First-principles data

We ran r2SCAN + spin-orbit coupling on the Co-Pd compound CoPd$_{2}$ (Immm) and found that its magnetic hardness parameter √(K/(μ₀M_s²)) is 1.86, its theoretical maximum energy product is 116 kJ/m³ and its net spin magnetization is 0.76 T.

When Ni$_{14}$GaGe (nickel gallium germanide) (P4/mmm) is calculated with r2SCAN + spin-orbit coupling, the magnetic hardness parameter √(K/(μ₀M_s²)) is 0.60, the theoretical maximum energy product is 62 kJ/m³ and the net spin magnetization is 0.56 T.

We ran r2SCAN + spin-orbit coupling on the Rh-Pt compound RhPt$_{3}$ (Pmmm) and found that its magnetic hardness parameter √(K/(μ₀M_s²)) is 2.59, its theoretical maximum energy product is 32 kJ/m³ and its net spin magnetization is 0.40 T.